Calculated properties

Ba3Bi2O6 [I4/mmm] by r2SCAN+rVV10 -> net magnetic moment per formula unit 0.00 μB
YSiTe3 [P21/m] by r2SCAN+rVV10 -> net magnetic moment per formula unit 0.00 μB
W3Mn3C [Fd-3m] by DFT (r2SCAN) -> net magnetic moment per formula unit 3.05 μB
cubic Laves phase LaRu2 by r2SCAN+rVV10 (remark: the magnetic order is undecided) -> net magnetic moment per formula unit 0.31 μB
NaBeAs [P4/nmm] by DFT (r2SCAN) -> net magnetic moment per formula unit 0.00 μB
Cs6PdTa4Cl4F24 [P-1, #2] by r2SCAN+rVV10 -> net magnetic moment per formula unit 0.00 μB
Ba2VO4 [P2_1/c, #14] by r2SCAN+U (remark: the magnetic order is undecided) -> net magnetic moment per formula unit 1.00 μB
ZrTiWO7 [P2_1/c, #14] by r2SCAN+rVV10 -> net magnetic moment per formula unit 0.00 μB
Zr2Co2Sn [P4/mbm, #127] by DFT (PBE) -> net magnetic moment per formula unit 0.00 μB
Cu3FeF6 [P-31m, #162] by DFT (r2SCAN) -> net magnetic moment per formula unit 0.00 μB
TmMn4Ge2 [R-3m, #166] by DFT (r2SCAN) (remark: 4f moments left out) -> net magnetic moment per formula unit 0.00 μB
Co4Pd3Pt2 [C2/m, #12] by DFT (r2SCAN) (remark: another spin order may be lower) -> net magnetic moment per formula unit 9.70 μB
K2Pt3 [P-3m1, #164] by r2SCAN+rVV10 -> net magnetic moment per formula unit 0.00 μB
Li2Ni2H3 [Cmmm] by DFT (r2SCAN) -> net magnetic moment per formula unit 0.00 μB
ZrCoPd2 [Pc, #7] by DFT (r2SCAN) (remark: the magnetic order is undecided) -> net magnetic moment per formula unit 0.93 μB
scandia (Sc2O3) [Pbcn, #60] by DFT (r2SCAN) -> net magnetic moment per formula unit 0.00 μB